Cd2ZnSe2Te (space group No. 1) by HSE06@PBE → calculated band gap 1.4 eV